DFT results

WFe3Si2 (space group P4/mmm) by PBEsol -> cell volume V 66.84 Å³, number of atoms in the cell 6, volume per atom 11.14 Å³
MgCdS2 (space group P3m1) by PBE -> cell volume V (4 atoms) 97.96 Å³, volume per atom 24.49 Å³
Cr6ScTe8 (space group P-3m1, No. 164) by r2SCAN+rVV10 -> cell volume V (Z = 1) 369.1 Å³, volume per atom 24.61 Å³
Te8Se (space group C2) by PBE -> cell volume V 612.7 Å³, number of atoms in the cell 18, volume per atom 34.04 Å³
CeP7 (space group P2_1/c, No. 14) by r2SCAN -> cell volume V 647.4 Å³, number of atoms in the cell 32
MoSi8Ti2V (space group C222, No. 21) by PBE -> cell volume V 328.6 Å³, number of formula units Z 2, volume per atom 13.69 Å³
AgCu4In2Ni5 (space group Cm, No. 8) by PBEsol -> cell volume V 304.9 Å³, number of formula units Z 2
β-C2CdO4 by r2SCAN -> cell volume V (14 atoms) 164.9 Å³, volume per atom 11.78 Å³